Calculated properties

formula, symmetry, case, functional, remark, result
Fe2Ni5Pd5, Pmmm, 1 + 1 superlattice, r2SCAN-L, -, density of states within about 0.4 eV of the Fermi level 0.896 states/eV per atom; spin polarisation near the Fermi level -63.65 %; largest spin moment on one atom 3.199 μB
La2Co2O7, I-4, -, r2SCAN+U, -, hole mass (in the ab plane) 6.2 m_e; hole mass (along c) 5.5 m_e
Mg3Ag4Al4, Immm, -, DFT-r2SCAN, -, plasma frequency 5.68 eV; rms Fermi velocity 9.64 ×10⁵ m/s; resistivity times mean free path 15.4 ×10⁻¹⁶ Ω m²; lowest plasma frequency 5.23 eV; highest plasma frequency 6.31 eV; resistivity times mean free path along best axis 13.6 ×10⁻¹⁶ Ω m²
Na2YPuO4, P2/m, -, r2SCAN+U, -, field gradient Vzz (Y) 6.20 ×10²¹ V/m²; field gradient's asymmetry (Y) 0.17
WTeSe, P-6m2, -, r2SCAN+rVV10, -, mean electron effective mass 0.47 m_e
FeRhGe2, Pmc21, -, r2SCAN + SOC, -, "orbital moments (spins along a, Fe) 0.061 μB; orbital moments (spins along a, Rh) 0.003 μB; orbital moments (spins along b, Rh) 0.001 μB"
Zr6AuZn5, Immm, -, DFT-r2SCAN, -, states at Fermi level with spin-orbit coupling 0.63 per eV per atom
Cs2RbMn2F7, I4/mmm, -, r2SCAN+U shifted to the HSE06 gap, -, onset of direct absorption at 1 per μm 6.52 eV; calculated onset above band gap 1.18 eV; onset of direct absorption at 10 per μm 7.64 eV; direct absorption at 589 nm 0.00 per μm; efficiency of an ideal solar cell 0.5 μm thick by direct absorption 0.0 %
CoF2·2H2O, P-1, -, DFT-HSE06, -, calculated band gap 5.09 eV
chalcopyrite MgGeAs2, -, -, r2SCAN+rVV10, -, "largest coupling of a longitudinal thickness vibration 0.1 %; largest longitudinal piezoelectric strain coefficient 1.3 pC/N; largest longitudinal piezoelectric stress coefficient 0.10 C/m²; largest transverse coefficient e31,f of a clamped film 0.09 C/m²; largest longitudinal piezoelectric voltage coefficient 11.8 mV m/N; largest harvesting figure e31,f²/ε 0.1 GPa"
antiperovskite FeCo3N, -, +1.2% uniaxial strain along [110], DFT-HSE06, -, net magnetic moment 1.60 μB/atom
Sr2InRh3O8, R3m, -, DFT-r2SCAN, -, mean phonon frequency (Sr) 135 cm-1; mean phonon frequency (In) 170 cm-1; mean phonon frequency (Rh) 245 cm-1; mean phonon frequency (O) 448 cm-1
La2Pd3ZnGe4, P-4m2, -, DFT-r2SCAN, -, states at the Fermi level 0.36 per eV per atom
Co3Ir2, R-3m, -, DFT-r2SCAN, -, "electrons per atom (filled shells, Co 3d) 7.7; band centre from the Fermi level (filled shells, Co 3d) -2.83 eV; electrons per atom (filled shells, Ir 5d) 8.0; band centre from the Fermi level (filled shells, Ir 5d) -3.71 eV"
RhVO4, P43, -, DFT-r2SCAN, -, volume 10.3 Å³/atom
Sr3SbBO3, P63/mmc, "Sr vacancy, site 2b at 0 0 0.25, in the growth that favours it most", r2SCAN with HSE06 band edges, further charges may be stable, formation energy with Fermi level at valence band top (charge -1) 3.04 eV; formation energy with Fermi level at valence band top (charge -2) 3.85 eV
CdGeO3 ilmenite, -, -, "PBEsol, with the gap widened to HSE06's", -, electronic permittivity with the gap widened to HSE06's 4.2; static permittivity with the gap widened to HSE06's 14.2
A15 Nb3Ir, -, "+1% biaxial strain in the (001) plane, other dimensions held", DFT-HSE06, -, "density of states within about 0.2 eV of the Fermi level 0.389 states/eV per atom; energy relative to the unstrained cell 6.164 meV/atom; mean in-plane stress, positive in tension 5.752 GPa"
Pd8CuAl2, C2/m, -, DFT-r2SCAN, -, mean Bader charge (Pd) -0.52 e; mean Bader charge (Cu) 0.26 e; mean Bader charge (Al) 1.97 e
Ti3AgZn4, Pmmm, -, DFT-r2SCAN, -, elastic constant (C44) 26.0 GPa; elastic constant (C55) 94.7 GPa; elastic constant (C66) 102 GPa
FeV6Sb3O24, R3, -, r2SCAN+U, -, mean electron effective mass 2.70 m_e
CsSn2Cl5, I4/mcm, -, DFT-HSE06, -, calculated least direct gap 3.93 eV; calculated band gap with spin-orbit coupling 3.78 eV; calculated least direct gap with spin-orbit coupling 3.88 eV
Pt4Ni3PdAu4Al4, I4mm, on the lattice of Pt4Ni3PdAu4Ga4, DFT-r2SCAN, -, mean distance to the nearest neighbour 2.565 Å; mean distance from the Al site to its 12 nearest neighbours 2.654 Å
TaWN2, P-6m2, -, LDA (VWN), -, density of states within about 0.2 eV of the Fermi level 0.411 states/eV per atom; mean Fermi velocity 5.543 10⁵ m/s